First-principles data

- Ba₃P₆O₆N₈ (space group No. 147): HSE06 (remark: without LO-TO splitting) maximum zone-center phonon frequency (no LO-TO splitting) 1253 cm^-1
- KPt₂S₃ (space group No. 166): r2SCAN+rVV10 (remark: without LO-TO splitting) maximum zone-center phonon frequency (no LO-TO splitting) 356 cm^-1
- Ca₂Ge (space group No. 225): PBEsol (remark: without LO-TO splitting) maximum zone-center phonon frequency (no LO-TO splitting) 191 cm^-1
- In2Sn17 (space group P1): r2SCAN+rVV10 (remark: without LO-TO splitting) maximum zone-center phonon frequency (no LO-TO splitting) 199 cm^-1
- RuNiGeSi (space group Pmn21): PBEsol (remark: without LO-TO splitting) maximum zone-center phonon frequency (no LO-TO splitting) 476 cm^-1
- YPS₄ (space group No. 82): PET-OMat-S+D3(BJ) (machine-learned potential) (remark: without LO-TO splitting) maximum zone-center phonon frequency (no LO-TO splitting) 537 cm^-1
- HfRuPtSi₂ (space group No. 119): PBEsol (remark: without LO-TO splitting) maximum zone-center phonon frequency (no LO-TO splitting) 576 cm^-1
- K₂HgO₂ (space group No. 139), ε_[110] = +0.5%, uniaxial: PBEsol (remark: without LO-TO splitting) maximum zone-center phonon frequency (no LO-TO splitting) 616 cm^-1
- Ta₃Ru₂W (space group No. 123): MACE-MPA-0 (machine-learned potential) (remark: without LO-TO splitting) maximum zone-center phonon frequency (no LO-TO splitting) 179 cm^-1
- GaBNAs (space group No. 187): LDA (remark: without LO-TO splitting) maximum zone-center phonon frequency (no LO-TO splitting) 918 cm^-1
- RuNiGe₂ (space group No. 123): r2SCAN (remark: without LO-TO splitting) maximum zone-center phonon frequency (no LO-TO splitting) 258 cm^-1
- Na₃LuTiO₅ (space group No. 1): HSE06 (remark: without LO-TO splitting) maximum zone-center phonon frequency (no LO-TO splitting) 650 cm^-1
- CsCl-type PdCu, ε_biax = +2.4% in the (001) plane: PBEsol (remark: without LO-TO splitting) maximum zone-center phonon frequency (no LO-TO splitting) 222 cm^-1
- CoB (space group No. 221): PET-OMat-S (machine-learned potential) (remark: without LO-TO splitting) maximum zone-center phonon frequency (no LO-TO splitting) 332 cm^-1
- anti-NiAs-type NbN: PBEsol (remark: without LO-TO splitting) maximum zone-center phonon frequency (no LO-TO splitting) 661 cm^-1
- B2 RuAl (space group No. 221), under an applied pressure of 5 GPa: PBEsol (remark: without LO-TO splitting) maximum zone-center phonon frequency (no LO-TO splitting) 335 cm^-1